PBE predicts that AlCuGd (P63/mmc, no. 194) (remark: another spin order may be lower) has a magnetic moment of 7.36 μB per formula unit.
r²SCAN gives AlAgCo2 (P4/mmm, no. 123) (remark: doubtful: it relaxed to a cell whose proportions differ from the given one's by over 8%; another spin order may be lower) a magnetic moment of 3.25 μB per formula unit.